1. Br9Ga3I2Te4 in P1, No. 1: r2SCAN+rVV10 magnetic moment 0.00 μB per formula unit
2. Fe3Ir in P4/mmm: DFT (r2SCAN) total magnetic moment 9.67 μB/formula unit
3. ScNiAl2 in Cmcm: DFT (r2SCAN) net moment 0.00 μB/formula unit
4. Ba24ClIn16P31 in P1, No. 1: DFT (r2SCAN) total spin moment 0.00 μB/formula unit
5. B3Hf6Te4 in R-3m, No. 166: r2SCAN+rVV10 net magnetic moment 0.00 μB per formula unit
6. Ru2IrO6 in P321: DFT (r2SCAN) magnetic moment per formula unit 0.83 μB
7. LiScCuAl in F-43m: DFT (r2SCAN) net moment 0.00 μB per formula unit
8. Mg3Nb2O8 in C2/c, No. 15: DFT (r2SCAN) net magnetic moment 0.00 μB per formula unit
9. Co3In3Pd2 in P-62m, No. 189: MGGAC (remark: another spin order may be lower) magnetic moment 5.28 μB/formula unit
10. Na2MoO2F4·H2O in P212121, No. 19: r2SCAN+rVV10 total spin moment per formula unit 0.00 μB
11. Zn2(PO4)(OH) in P-1: DFT (PBE) magnetic moment 0.00 μB/formula unit
12. C3HfTi2 in P-3m1, No. 164: DFT (r2SCAN) net moment per formula unit 0.00 μB